| Crystal | Space group | Theory | Result |
|---|---|---|---|
| cubic Cs$_2$Ba$_2$C$_3$O$_9$ | I2$_1$3 | r²SCAN | EFG V$_{zz}$ (Cs) -2.71 ×10²¹ V/m²; EFG asymmetry parameter η at the Cs site 0.00; absolute value of the nuclear quadrupole coupling constant of cesium 0.224 MHz; highest nuclear quadrupole resonance frequency of cesium 0.048 MHz; EFG V$_{zz}$ (Ba) 9.66 ×10²¹ V/m²; EFG asymmetry parameter η at the Ba site 0.00 |
| Au(111)/BN(110) (zinc blende structure) | - | r2SCAN+rVV10 with HSE06 band edges | n-SBH 2.31 eV |